{"formula": "AgCuO4Pd", "sg": "Imma, orthorhombic", "xc": "DFT (r2SCAN)", "conventional cell volume [Å³]": 331.4, "number of atoms in the cell": 28, "volume per atom [Å³]": 11.84}
{"formula": "AlGaIn2N4", "sg": "P3m1, trigonal", "xc": "DFT (r2SCAN)", "conventional cell volume [Å³]": 105.6, "number of formula units Z": 1}
{"formula": "monoclinic Cu2S3Si", "sg": "Cc, monoclinic", "xc": "DFT (r2SCAN)", "conventional cell volume [Å³]": 417.7, "number of formula units Z": 4}
{"formula": "Pt", "xc": "DFT (PBE)", "conventional cell volume (4 atoms) [Å³]": 62.45}
{"formula": "Cd2SeTe", "sg": "Pmn21", "xc": "PET-OMat-S (machine-learned potential)", "conventional cell volume [Å³]": 263.9, "number of formula units Z": 2}
{"formula": "AuInLiSc", "sg": "F-43m, cubic", "xc": "DFT (PBEsol)", "conventional cell volume [Å³]": 280.7, "number of formula units Z": 4}
{"formula": "Y4AuZn", "sg": "P4/mmm", "xc": "WC", "conventional cell volume (6 atoms) [Å³]": 149.8}
{"formula": "CHf2In MAX phase", "xc": "HSE06+D3", "conventional cell volume [Å³]": 135.8, "number of atoms in the cell": 8}